First-principles data

1. (331) beta-gallium mononitride surface: DFT-r2SCAN (remark: may be polar) γ_surf 2.64 J/m²
2. (100) AgGa2AsSe2 surface in I-4m2, slab thickness = 10.0 Å: MACE-MPA-0 (machine-learned potential) γ_surf 0.37 J/m²
3. (130) K2SiN2 surface in Ibam: DFT-r2SCAN γ_surf 0.36 J/m²
4. (01-18) Fe2Co2Ge surface in R-3m: DFT-r2SCAN γ_surf 2.19 J/m²